Calculated properties

Compound & Space group & Functional & Result \\
\hline
Ni$_3$Tl & #139 & r2SCAN+rVV10 & volume of the unit cell (Z = 4) 238.1 Å³ \\
Mg$_7$Si$_4$O$_{14}$(OH)$_2$ & #5 & optB86b-vdW & volume of the unit cell (58 atoms) 546.9 Å³ \\
MoTaV$_2$Ge$_2$ & #99 & SG4 & volume of the unit cell 87.82 Å³; number of atoms in the cell 6; volume per atom 14.64 Å³ \\
W$_3$Ge$_4$ & #139 & r²SCAN & volume of the unit cell 211.6 Å³; number of formula units Z 2 \\
MgSi3P2 & I-4m2 & r²SCAN & volume of the unit cell 248.5 Å³; number of formula units Z 2 \\
Mg$_2$AgGaS$_4$ & #121 & r2SCAN+rVV10+SOC & volume of the unit cell (Z = 2) 349.8 Å³ \\
BaYZn$_4$ & #71 & rev-vdW-DF2 & volume of the unit cell (12 atoms) 287.7 Å³; volume per atom 23.98 Å³ \\
Li$_4$Sc$_7$Zr$_{10}$N$_{19}$ & #156 & r²SCAN & volume of the unit cell 454.0 Å³; number of atoms in the cell 40 \\
CoCrO$_3$ & #148 & SOGGA & volume of the unit cell (hexagonal axes, Z = 6) 264.9 Å³ \\
In$_2$Ga$_3$N$_2$As$_3$ & #44 & r²SCAN & volume of the unit cell 389.9 Å³; number of formula units Z 2 \\
BaPtAuBi$_2$ & #11 & r²SCAN & volume of the unit cell 275.6 Å³; number of atoms in the cell 10; volume per atom 27.56 Å³ \\
Cs2KAgF6 & Fm-3m & SevenNet-0 (machine-learned potential) & volume of the unit cell (Z = 4) 837.6 Å³ \\